Calculations on fluorite-type SnO2 (space group Fm-3m) with PET-MAD-S 1.6 (machine-learned potential) yield a unit cell volume of 130.8 Å³, a number of atoms in the cell of 12 and a volume per atom of 10.90 Å³.

With PBE+U, we obtain for tetragonal K3Fe2ZnF9 (space group P4/mmm, No. 123) a cell volume V (Z = 1) of 217.8 Å³.

With PET-OMat-S (machine-learned potential), we obtain for tetragonal La2RuAlO6 (space group I4/m, No. 87) a cell volume of 237.2 Å³ and a number of formula units Z of 2.

With SevenNet-l3i5 (machine-learned potential), we obtain for rhombohedral Mg3Al2O6 (space group R3m, No. 160) a cell volume (hexagonal axes, Z = 3) of 355.5 Å³.

With MACE-MPA-0+D3(BJ) (machine-learned potential), we obtain for Bi2Ru2O7 pyrochlore a volume of the conventional unit cell of 1113 Å³, a number of formula units Z of 8 and a volume per atom of 12.64 Å³.

Calculations on In5GaAs6 (space group P-4m2) with r2SCAN yield a unit-cell volume (12 atoms) of 330.0 Å³.

Calculations on tetragonal LiRe2O6 (space group P42/mnm, No. 136) with r2SCAN yield a volume of the conventional unit cell of 181.8 Å³ and a number of formula units Z of 2.

Calculations on orthorhombic SnSiO4 (space group Cmmm, No. 65) with PBEsol yield a volume of the unit cell of 119.4 Å³ and a number of formula units Z of 2.

With PBE+D3(BJ), we obtain for tetragonal Cu6InSn (space group P4/mmm, No. 123) a unit cell volume of 112.4 Å³ and a number of atoms in the cell of 8.

Calculations on triclinic Ca10LiIn (space group P-1, No. 2) with PET-OMat-S (machine-learned potential) yield a unit cell volume of 460.1 Å³, a number of formula units Z of 1 and a volume per atom of 38.34 Å³.

With HSE06+D3, we obtain for CuPt-ordered Ga0.5Al0.5As a volume of the conventional unit cell (hexagonal axes, 12 atoms) of 265.1 Å³.

With r2SCAN+U, we obtain for triclinic Cu4Mo5O17 (space group P-1, No. 2) a unit-cell volume of 625.0 Å³, a number of atoms in the cell of 52 and a volume per atom of 12.02 Å³.

With PET-OMat-S (machine-learned potential), we obtain for orthorhombic CoNiPAs (space group Pmm2, No. 25) a conventional cell volume (Z = 2) of 105.0 Å³.

Calculations on MgIn2Al6As8Te (space group Cmc21) with r2SCAN yield a unit cell volume of 1801 Å³, a number of atoms in the cell of 72 and a volume per atom of 25.02 Å³.

With rVV10, we obtain for monoclinic Ni2GeO6 (space group C2/m, No. 12) a cell volume (18 atoms) of 189.3 Å³.

With rev-vdW-DF2, we obtain for AlB3N3Sb (space group Imm2) a unit cell volume (16 atoms) of 205.4 Å³ and a volume per atom of 12.84 Å³.

Calculations on Ta2Pt3 (space group I4/mmm) with vdW-DF3-opt2 yield a cell volume V (10 atoms) of 159.7 Å³.

With r2SCAN, we obtain for orthorhombic Y2CuAs (space group Amm2, No. 38) a unit cell volume of 176.2 Å³, a number of formula units Z of 2 and a volume per atom of 22.02 Å³.

Calculations on rhombohedral Au7Ag6 (space group R-3m, No. 166) with r2SCAN yield a conventional cell volume (hexagonal axes) of 724.5 Å³ and a number of formula units Z of 3.

Calculations on cubic Cs2KRhI6 (space group Fm-3m, No. 225) with r2SCAN+rVV10 yield a unit cell volume of 1679 Å³, a number of atoms in the cell of 40 and a volume per atom of 41.98 Å³.

Calculations on tetragonal HfTaCuGeSi2S (space group P4/nmm, No. 129) with r2SCAN yield a conventional cell volume (14 atoms) of 216.3 Å³.

Calculations on tetragonal TaWCo6 (space group P4/mmm, No. 123) with EAM (force field) yield a volume of the conventional unit cell (Z = 1) of 98.36 Å³.

With r2SCAN+SOC, we obtain for tetragonal Ti3Se (space group I-4, No. 82) a unit cell volume of 519.5 Å³ and a number of atoms in the cell of 32.

With r2SCAN, we obtain for rhombohedral Na4Pa3NpN8 (space group R-3m, No. 166) a volume of the conventional unit cell (hexagonal axes) of 739.2 Å³, a number of atoms in the cell of 48 and a volume per atom of 15.40 Å³.